In4As3P (Pmm2); r²SCAN+rVV10; electron effective mass 0.03 m0